Simulation summary

Within optB88-vdW, K2NaLiSe2 [P-4m2] is found to have a unit-cell volume of 159.8 Å³, a number of atoms in the cell of 6 and a volume per atom of 26.63 Å³. Mg2ZnHgTe4 [Pm] was studied in PET-MAD-S 1.6 (machine-learned potential), where its unit-cell volume equals 262.0 Å³ and its number of atoms in the cell equals 8. LiReO3 [Pnma] was studied in r2SCAN, where its unit-cell volume (Z = 4) equals 200.8 Å³. Within RPBE, CaCdPCl [Pmm2] is found to have a unit-cell volume of 102.4 Å³ and a number of atoms in the cell of 4. Within r2SCAN+D4, LiH2AsO4 [C2] is found to have a unit-cell volume (Z = 2) of 165.8 Å³. Within PBEsol, TiMo3 [Cmcm] is found to have a unit-cell volume (16 atoms) of 243.8 Å³. Within r2SCAN+SOC, GeS2 [P21] is found to have a unit-cell volume (12 atoms) of 304.0 Å³. Within r2SCAN, Li2Ti3VO8 [P4332] (remark: not the ground state) is found to have a unit-cell volume (Z = 4) of 583.7 Å³ and a volume per atom of 10.42 Å³. Within r2SCAN, Y2SiO4S [Pbcm] is found to have a unit-cell volume of 447.4 Å³, a number of formula units Z of 4 and a volume per atom of 13.98 Å³. Within r2SCAN+U, Fe3O2(BO3) ludwigite [Pbam] is found to have a unit-cell volume (Z = 4) of 360.7 Å³. A15 V3Ga [Pm-3n] was studied in PBEsol, where its unit-cell volume equals 105.5 Å³ and its number of atoms in the cell equals 8. LiGd5Tl2N2 [P4/mmm] was studied in r2SCAN, where its unit-cell volume equals 220.1 Å³ and its number of atoms in the cell equals 10. In2Ga2AlAs5 [R3m] was studied in PBE, where its unit-cell volume (hexagonal axes) equals 781.1 Å³ and its number of formula units Z equals 3. Sc2GaAlN4 [Cm] was studied in CHGNet 0.3.0 (machine-learned potential), where its unit-cell volume equals 165.8 Å³, its number of atoms in the cell equals 16 and its volume per atom equals 10.36 Å³. Within LDA, TiGe [P63/mmc] is found to have a unit-cell volume (Z = 2) of 80.81 Å³ and a volume per atom of 20.20 Å³. Ag6CuF12 [P-1] was studied in r2SCAN+U, where its unit-cell volume equals 269.6 Å³ and its number of formula units Z equals 1.